Calculated properties

## CaCu4P2 (No. 166)
MACE-MPA-0 (machine-learned potential) results
lowest optical phonon at the zone centre (negative if imaginary): 95.08 cm⁻¹

## Ni2Pd3Au (P4mm)
DFT (r2SCAN) results
density: 12.56 g/cm³
energy above competing phases: 29 meV/atom
cohesive energy: 4.19 eV/atom
states at Fermi level: 0.59 per eV per atom

## YGaH2 (No. 63)
r2SCAN+rVV10 results
spin polarisation of the current, negative for the minority spin: 0.00 %
root-mean-square Fermi velocity: 9.87 10⁵ m/s
lowest plasma frequency of any direction: 3.02 eV
resistivity times mean free path: 24.9 10⁻¹⁶ Ω m²
resistivity times mean free path, along the best axis: 14.3 10⁻¹⁶ Ω m²
resistivity times mean free path, along the worst axis: 49.7 10⁻¹⁶ Ω m²

## BaAu8Zn4 (No. 139)
DFT (r2SCAN) results
nearest neighbours (Au–Zn): 2.71 Å
nearest neighbours (Zn–Zn): 2.71 Å
nearest neighbours (Ba–Au): 3.20 Å

## C14H12Br2HgN2O4 (C2/c)
r2SCAN+rVV10 results
hole mass (along c): 3.5 m_e
hole mass (along b): 3.8 m_e

## diopside (calcium magnesium metasilicate) (No. 15), substitutional Al on the Si site
r2SCAN with HSE06 band edges results
zero phonon line (electron capture at charge 0): 5.49 eV
relaxation energy (electron capture at charge 0): 1.26 eV
mean phonon energy (electron capture at charge 0): 72 meV
lower bound on the Huang Rhys factor (electron capture at charge 0): 17.6
emission peak if radiative (electron capture at charge 0): 4.23 eV

## Rb2Li2CeS4 (No. 12)
hybrid DFT (HSE06) results
computed band gap: 2.21 eV

## Sc3Rh4Al (No. 166)
DFT (r2SCAN) results
absorption of a small sphere in water (400 to 700 nm): 20 μm²/μm³
absorption of a small sphere in water (700 to 1350 nm): 5.7 μm²/μm³

## YCuHfS4 (No. 74)
DFT (r2SCAN) results
formation energy: -1.68 eV/atom

## GaAlSe3 (Cc)
r2SCAN+rVV10 results
elastic constant (C46): -9.3 GPa

## ErMoO4Cl (No. 12), substitutional S on the Cl site
r2SCAN with HSE06 band edges results
emission width at 300 K (hole capture at charge -1): 0.53 eV

## Mn3CoPt4 (No. 12)
PET-OMat-S (machine-learned potential) results
remark: not the ground state
shear modulus (Hill average): 74.95 GPa
Young's modulus (Hill average): 191.7 GPa
Poisson's ratio (Hill average): 0.279
longitudinal speed of sound in a polycrystal: 4.118 km/s
transverse speed of sound in a polycrystal: 2.280 km/s
elastic Debye temperature: 310.4 K

## BaSr4Au2O8 (No. 139), O vacancy
r2SCAN with HSE06 band edges results
remark: further charges may be stable
unpaired electrons (charge +2): 0.00
unpaired electrons (charge +1): 1
unpaired electrons (charge 0): 0.00

## SrTiSiO5 (No. 15), Ti vacancy, in the growth that favours it most
r2SCAN with HSE06 band edges results
remark: further charges may be stable
formation energy with Fermi level at valence band top (charge +2): 2.68 eV
formation energy with Fermi level at valence band top (charge +1): 4.13 eV
formation energy with Fermi level at valence band top (charge 0): 6.30 eV
formation energy with Fermi level at valence band top (charge -1): 8.39 eV
formation energy with Fermi level at valence band top (charge -2): 10.77 eV

## Cu2SiSeTe2 (Cmc21)
hybrid DFT (HSE06) results
computed band gap: 1.03 eV

## SrCaO2 (I41/amd), electrons
r2SCAN+SOC results
highest power factor over relaxation time (300 K): 10 ×10¹⁰ W/(m K² s)
highest power factor over relaxation time (600 K): 31 ×10¹⁰ W/(m K² s)
highest power factor over relaxation time (900 K): 55 ×10¹⁰ W/(m K² s)

## Sr4Ru6O18Cl (I23)
DFT (r2SCAN) results
states at the Fermi level: 0.20 per eV per atom

## Fe2Zn5 (No. 127)
DFT (r2SCAN) results
elastic constant (C11): 200 GPa
elastic constant (C12): 59.0 GPa
elastic constant (C13): 38.8 GPa
elastic constant (C33): 267 GPa
elastic constant (C44): 33.4 GPa
elastic constant (C66): 51.5 GPa

## diamond cubic Si (Fd-3m), Ag on Si's site next to interstitial H
hybrid DFT (HSE06) results
transition level above valence band (+1/0): 0.20 eV
transition level below conduction band (+1/0): 0.95 eV
transition level above valence band (0/-1): 0.74 eV
transition level below conduction band (0/-1): 0.40 eV

## Cd3ZnTe4 (P-43m)
DFT (r2SCAN) results
Frohlich coupling (hole): 0.69
Frohlich coupling (electron): 0.29

## CdScInCl6 (No. 149)
r2SCAN+rVV10 shifted to the HSE06 gap results
refractive index at long wavelengths: 1.89
electronic permittivity: 3.57
refractive index at 589 nm: 1.96
birefringence at long wavelengths: 0.005
birefringence at 589 nm: 0.010
Abbe number: 18

## YCo2RuGa4 (R-3m)
DFT (r2SCAN) results
electrons per atom (filled shells, Y 4d): 2.1
band centre from the Fermi level (filled shells, Y 4d): -2.10 eV
electrons per atom (filled shells, Co 3d): 7.9
band centre from the Fermi level (filled shells, Co 3d): -1.61 eV
electrons per atom (filled shells, Ru 4d): 7.6
band centre from the Fermi level (filled shells, Ru 4d): -2.46 eV

## NaMoTeO6 (P-31c)
r2SCAN shifted to the HSE06 gap results
refractive index at 589 nm (across c): 3.02
refractive index at 589 nm (along c): 1.96

## K3AlP2 (P-1), Ba on K's site, site 2i at 0.31 0.76 0.18, in the growth that favours it most
r2SCAN+rVV10 with HSE06 band edges results
remark: further charges may be stable
formation energy with Fermi level in mid gap: 0.02 eV

## TlMgVBr6 (No. 5)
r2SCAN+U+rVV10 results
electron mass (along [101]): 1.6 m_e
electron mass (at 4° from [10−1]): 4.6 m_e
electron mass (along b): 7.6 m_e

## WCo2Pt (P4/mmm)
DFT (r2SCAN) results
density: 16.27 g/cm³
mean distance to the nearest neighbour: 2.589 Å
lattice constant a: 3.792 Å
lattice constant c: 3.528 Å
mean distance from the W site to its 12 nearest neighbours: 2.620 Å

## HfZr2Si2 (No. 127), (110) surface, terminated by a half-occupied layer of Hf, with Zr beneath
DFT (r2SCAN) results
work function: 3.42 eV

## CdAl2O4 (Pnma), (101) surface
DFT (r2SCAN) results
surface energy: 1.56 J/m2

## Ag2SnF8 (No. 12)
DFT (r2SCAN) results
electron density of states mass: 7.0 m_e
effective density of conduction states at 300 K: 4.6e+20 per cm³
distance to the next conduction band of its spin: 0.03 eV
hole mass: 3.7 m_e
hole density of states mass: 8.4 m_e
effective density of valence states at 300 K: 6.1e+20 per cm³

## Mn6Zn2CN (No. 123)
DFT (r2SCAN) results
field gradient Vzz (N): -0.68 ×10²¹ V/m²
field gradient's asymmetry (N): 0.00
quadrupole coupling size (N): 0.338 MHz
highest NQR line (N): 0.253 MHz

## film of TiSe2 (0001) on BaBiO3 (111), lattice match 3
r2SCAN+rVV10 results
shortest distance across: 1.74 Å
interface dipole: 0.552 eV

## strontium phosphide (Sr3P2) (No. 122), at 300 K
r2SCAN+rVV10 results
lattice thermal conductivity: 1.4 W/(m K)
isotopically pure lattice thermal conductivity: 1.4 W/(m K)
lattice thermal conductivity in 100 nm grains: 1.0 W/(m K)
lattice thermal diffusivity: 1.0 mm²/s
isochoric heat capacity: 1.31 MJ/(m³ K)
heat capacity weighted anharmonic linewidth percent of frequency: 2.7